Computed values

At the r²SCAN level, AlIn2Sc5 (I4/mmm) shows a net magnetization of 0.4 μB/atom. According to r2SCAN+rVV10, Cd2Pb3S5 (I4/mmm) (remark: doubtful: it includes the strain energy of another functional's geometry) has an enthalpy of formation of -0.7 eV atom⁻¹. According to r2SCAN+rVV10, AuRuSb6 (C2/m) has an average partial charge on ruthenium by Bader partitioning of -0.49 e, an average partial charge on gold by Bader partitioning of -0.67 e and an average partial charge on antimony by Bader partitioning of 0.19 e. According to r²SCAN, FeNi3SnTi2Zn (R3m) has an enthalpy of formation of -0.3 eV atom⁻¹. At the BLYP+D3(BJ) level, CdIn2SSe2Te (P1) shows an average electron effective mass of 0.10 mₑ. According to r²SCAN, Pd2Pt4Sn (P1) has a free-carrier plasma frequency of 2.72 eV, a root mean square (RMS) electron velocity on the Fermi surface of 2.10 ×10⁵ m/s, a ρλ of 16.2 ×10⁻¹⁶ Ω m², a minimum plasma energy ħω_p of 2.23 eV, a largest intraband plasma frequency of 3.06 eV and a ρλ along the most favorable axis of 13.0 ×10⁻¹⁶ Ω m². According to r2SCAN+U, scaled to measurement, potassium zinc phosphate (P2_1) has a Mn²⁺ luminescence energy from r2SCAN+U of 2.45 eV. According to r²SCAN, Au3CaGa4 (P4/mmm) has an EFG V_zz (Ca) of 2.45 ×10²¹ V/m², a η of the EFG at Ca of 0.00, a Ca quadrupolar coupling constant C_Q (absolute value) of 2.41 MHz, a Ca NQR frequency ν_NQR (highest line) of 0.517 MHz, an EFG V_zz (Ga) of -1.18 ×10²¹ V/m² and a η of the EFG at Ga of 0.98. According to r2SCAN+rVV10, tetragonal indium monotelluride (I4/mcm) has a free-carrier plasma frequency of 0.43 eV, a root mean square (RMS) electron velocity on the Fermi surface of 3.16 ×10⁵ m/s, a ρλ of 892 ×10⁻¹⁶ Ω m², a minimum plasma energy ħω_p of 0.39 eV, a largest intraband plasma frequency of 0.45 eV and a ρλ along the most favorable axis of 803 ×10⁻¹⁶ Ω m². At the HSE06 level, BFeNaO6Si (P2_1) shows a computed smallest valence-to-conduction band separation at the same k-point of 1.32 eV. At the HSE06 level, In3O4 (Fd-3m) shows a volume of 14 A^3/atom. According to LDA, Ba2CaWO6 (C2/m) (+1% uniaxial strain along [001]) has a strain energy E_s of 0.706 meV atom⁻¹ and a uniaxial stress σ (positive in tension) of 1.742 GPa. At the r²SCAN level, Ge2HoRh2 (I4/mmm) shows an average partial charge on holmium by Bader partitioning of 1.69 e, an average partial charge on rhodium by Bader partitioning of -0.69 e and an average partial charge on germanium by Bader partitioning of -0.16 e. At the r²SCAN level, Zr2SiN4 (Cmmm) shows a net magnetization of 0.0 μB/atom. At the r2SCAN+rVV10 with HSE06 band edges level, BaWO4(001) [I4_1/a] on a SrMnO3(100) [Pm-3m] substrate shows a VBM of BaWO4 relative to SrMnO3 of -0.871 eV and a CBM of BaWO4 relative to SrMnO3 of 3.39 eV. According to r²SCAN, FO4PZr (C2/c) has an electron Fröhlich parameter α_e of 4.75, a stabilisation energy of the electron polaron of 395 meV and an average LO phonon energy of 77 meV.